First-principles data

Compound, Symmetry, System, Functional, Result, expt.
CuInTe2, I-42d, -, PET-OMAD-S (machine-learned potential), average linear thermal expansion coefficient at 300 K 7.560 ×10⁻⁶ K⁻¹; average Grüneisen parameter at 300 K 0.815; heat capacity at 300 K under constant pressure 97.24 J/(mol K); entropy at 298.15 K 175.88 J/(mol K), "linear thermal expansion coefficient 7.1 10⁻⁶/K (chalcopyrite, 300 K), standard entropy 180.8 J/(mol K) (298 K, integrated from measured Cp, low-temperature calorimetry)"
D023-ZrGa3, -, -, r²SCAN with the coupling to phonons, r2SCAN Sommerfeld coefficient 2.53 mJ/(mol K²), "ZrGa3 (tetragonal, I4/mmm): Sommerfeld coefficient 2.5 mJ/(mol K²)"
rock-salt ScSe, Fm-3m, -, PET-OMAD-S (machine-learned potential), average linear thermal expansion coefficient at 300 K 9.668 ×10⁻⁶ K⁻¹; average Grüneisen parameter at 300 K 1.397; heat capacity at 300 K under constant pressure 47.52 J/(mol K); entropy at 298.15 K 65.22 J/(mol K), -
O1-CoO2, P-3m1, "double counting: following, kelvin: 600", PBEsol+DMFT at 600 K, "DMFT magnetic-ion character of the band-edge states (lesser of the two edge values, 0 if there is no gap or a broad band defines it) 0.0 %; electronic heat capacity coefficient by DMFT 18.9 mJ/(mol K²)", -